Calculated properties

crystal, symmetry, method, result
cubic KNa2Sb, "Fm-3m, #225", r²SCAN+rVV10, conventional cell volume 451.0 Å³; number of atoms in the cell 16
tetragonal Cr2Ni9Zn, "P4/mmm, #123", DFT-r2SCAN, unit cell volume 131.6 Å³; number of atoms in the cell 12; volume per atom 10.97 Å³
rhombohedral CuAsF4, "R-3m, #166", DFT (LDA), cell volume (hexagonal axes) 207.2 Å³; number of atoms in the cell 18
triclinic Pb4STe3, "P-1, #2", DFT (LDA), unit cell volume 240.0 Å³; number of atoms in the cell 8
tetragonal Cs10Cu5O8, "I4/m, #87", DFT-r2SCAN, cell volume V 1447 Å³; number of atoms in the cell 46; volume per atom 31.46 Å³
alpha-PbO2-type SnO2, "Pbcn, #60", optB86b-vdW, volume of the unit cell (Z = 4) 145.5 Å³; volume per atom 12.13 Å³
tetragonal Ga2S5, "I4/m, #87", DFT-PBEsol, unit cell volume (14 atoms) 284.7 Å³
rhombohedral Ta7Fe6, "R-3m, #166", EAM (force field), unit cell volume (hexagonal axes) 563.5 Å³; number of formula units Z 3
Ni2STe, P-4m2, PET-OMat-S (machine-learned potential), conventional cell volume (4 atoms) 75.73 Å³
MgCdZn4Te6, P3m1, PET-OMat-S+D3(BJ) (machine-learned potential), cell volume V (12 atoms) 360.4 Å³; volume per atom 30.03 Å³
orthorhombic Cd4Te3S, "Pmm2, #25", r²SCAN+rVV10, unit cell volume 255.4 Å³; number of formula units Z 1
monoclinic C5H7N3O2, "P21/c, #14", r²SCAN+rVV10, cell volume (68 atoms) 614.0 Å³